Calculated properties

r²SCAN+U+rVV10 predicts that beta-TiCl3 in P63/mcm has a four-phonon contribution to the total scattering rate of heat-carrying phonons at 300 K (BTE, r2SCAN+U) of 28.0 % and a MFP above which phonons contribute half of κL at 300 K from the Boltzmann transport equation with r²SCAN+U of 16.8 nm. r²SCAN+U gives tetragonal Cu2HgO4 in I4_1/a a four-phonon contribution to the total scattering rate of heat-carrying phonons at 300 K (BTE, r2SCAN+U) of 8.3 %. r²SCAN+U gives triclinic Na2Ni3O5 in P-1 (temperature: 300) a four-phonon contribution to the total scattering rate of heat-carrying phonons at 300 K (BTE, r2SCAN+U) of 16.9 % and a MFP above which phonons contribute half of κL at 300 K from the Boltzmann transport equation with r²SCAN+U of 15.8 nm.